Simulation summary

| compound | symmetry | theory | volume of the unit cell [Å³] | number of formula units Z |
|---|---|---|---|---|
| LaRuSn | P4/nmm, tetragonal | LAK | 159.7 | 2 |